Simulation summary

When Ga4SnSb2Se [#121] is calculated with derived from G0W0 from HSE06, the widening of HSE06's gap by G0W0 is 0.11 eV.